First-principles data

1. HfZrO₄ (HZO) (space group Cmmm): r2SCAN unit-cell volume 151.7 Å³, number of atoms in the cell 12
2. Hg3SeTe2 (space group C2): LDA unit-cell volume (12 atoms) 328.5 Å³, volume per atom 27.37 Å³
3. rutile hafnium oxide (space group P4₂/mnm): PBE unit-cell volume 77.10 Å³, number of atoms in the cell 6
4. Ca₄In₃Si (space group Pmm2): r2SCAN unit-cell volume 232.6 Å³, number of atoms in the cell 8
5. Ag13Sb2 (space group P-1): r2SCAN unit-cell volume (15 atoms) 276.0 Å³
6. cubic TiS2 (space group Fd-3m): PBEsol unit-cell volume 888.9 Å³, number of atoms in the cell 48
7. Co4Al3Ni (space group Immm): EAM (force field) unit-cell volume 201.5 Å³, number of atoms in the cell 16, volume per atom 12.59 Å³
8. HfZrN₂ (space group P-6m2): PET-OMAD-S (machine-learned potential) unit-cell volume (4 atoms) 46.13 Å³
9. CsMoF₄ (space group P2₁/c): r2SCAN+U unit-cell volume 217.9 Å³, number of formula units Z 2
10. RbCuSe₄ (space group P2₁2₁2₁): r2SCAN+rVV10 unit-cell volume 636.2 Å³, number of formula units Z 4
11. Hf₂SiS₆ (space group P-31m): PET-MAD-S 1.6+D3(BJ) (machine-learned potential) unit-cell volume 196.2 Å³, number of formula units Z 1
12. chalcopyrite silver aluminum sulfide: mBEEF unit-cell volume 343.2 Å³, number of atoms in the cell 16
13. Li₂TcF₆ (space group P-3m1): PET-MAD-S 1.6 (machine-learned potential) unit-cell volume 149.7 Å³, number of formula units Z 1, volume per atom 16.63 Å³
14. Na₄MoN₂S₂ (space group P-1): PBEsol unit-cell volume (18 atoms) 361.0 Å³
15. RaBrCl (space group Pnma): r2SCAN+rVV10 unit-cell volume (Z = 4) 412.4 Å³
16. GaAl₃N₄ (space group Cc): r2SCAN unit-cell volume 340.6 Å³, number of formula units Z 4
17. Tl₂O (thallium(I) oxide) (space group P-3m1): HSE06+D3 unit-cell volume (Z = 1) 66.00 Å³
18. RbPuCl₅ (space group C2/c): r2SCAN+U unit-cell volume (28 atoms) 966.6 Å³, volume per atom 34.52 Å³
19. CaLiGa₃ (space group I-4m2): HSE06 unit-cell volume 197.3 Å³, number of atoms in the cell 10, volume per atom 19.73 Å³
20. Sc3Cu2 (space group P4/mmm): r2SCAN unit-cell volume (10 atoms) 186.5 Å³
21. In₄Al₃P₄As₃ (space group R3m): MACE-MPA-0 (machine-learned potential) unit-cell volume (hexagonal axes, Z = 3) 1054 Å³, volume per atom 25.09 Å³
22. TaSi₂C₃ (space group P6₃mc): r2SCAN+SOC unit-cell volume (12 atoms) 139.3 Å³
23. V2SbI (space group P-6m2): r2SCAN unit-cell volume (4 atoms) 96.36 Å³
24. HfRhPtMg (space group I-4m2): PBEsol unit-cell volume 128.7 Å³, number of formula units Z 2
25. NaLiZnH₄ (space group Cmcm): r2SCAN unit-cell volume (28 atoms) 320.3 Å³
26. YGaN2 (space group P4/mmm): PBEsol unit-cell volume (Z = 1) 49.74 Å³
27. Ca₂Au₂Sn₃ (space group C2/m): r2SCAN unit-cell volume (14 atoms) 347.5 Å³
28. MnAl2O4 spinel (space group Fd-3m): PBEsol (remark: not the ground state) unit-cell volume 550.1 Å³, number of atoms in the cell 56
29. strontianite (strontium carbonate) (space group Pnma): revPBE+D3 unit-cell volume 263.8 Å³, number of atoms in the cell 20
30. IrSe₂ (iridium diselenide) (space group Pnma): vdW-DF3-opt2 unit-cell volume 476.9 Å³, number of formula units Z 8, volume per atom 19.87 Å³
31. WMo₂S₄Te₂ (space group Cm): PET-OMat-S+D3(BJ) (machine-learned potential) unit-cell volume 355.1 Å³, number of formula units Z 2, volume per atom 19.73 Å³
32. AgBSi (space group P6₃/mmc): MACE-MPA-0 (machine-learned potential) (remark: doubtful: it relaxed to a cell whose proportions differ from the given one's by over 8%) unit-cell volume 85.26 Å³, number of formula units Z 2, volume per atom 14.21 Å³